Calculated properties

Calculations on Ga2PAs (space group P-4m2) with PET-OMAD-S (machine-learned potential) yield a shear modulus (VRH average) of 40.48 GPa, a Hill Young's modulus E_H of 102.0 GPa, a C11 of 132.6 GPa, a C12 of 27.54 GPa, a C13 of 52.71 GPa and a C33 of 105.6 GPa.

Calculations on ScPd2Sb (space group No. 225) with r²SCAN yield a formation enthalpy of -0.85 eV/atom.